Simulation summary

- Al3YSe6 (P21/c, #14): r2SCAN+rVV10 crystal density 4.32 g/cm³, decomposition energy ΔEd (compound minus competing phases) 8 meV/atom, crystal binding energy relative to isolated atoms 4.47 eV atom⁻¹
- BaZnOS (Cmcm), neutral S vacancy, S-rich: r2SCAN meta-GGA E_f 3.92 eV
- Pb(111)/PtSi(111) stack: r2SCAN+rVV10 reversible work per unit area to separate the interface into two free surfaces 1.48 J/m2, work of adhesion Wad (at most 2γ_metal) 0.93 J/m2, contact angle θ 0 degrees, equilibrium interfacial distance d0 1.94 Å
- Cu2ZrP2 (Cmcm, #63): r2SCAN meta-GGA elastic constant C11 250 GPa, elastic constant C12 109 GPa, elastic constant C13 94.5 GPa, elastic constant C22 221 GPa, elastic constant C23 104 GPa, elastic constant C33 254 GPa